tetragonal UAsS (space group P4/nmm)
functional: r2SCAN meta-GGA
ε″ (interband, 3 eV): 8.1
ε″ (interband, 5 eV): 9.9